| Compound | Method | Ideal work of separation (W_sep) [J/m^2] | Shortest interfacial contact distance [Å] | Potential step due to the interface dipole [eV] |
|---|---|---|---|---|
| P2/c MgWO4(010) on F-43m InSb(110) | r2SCAN+rVV10 | 0.24 | 3.03 | 0.16 |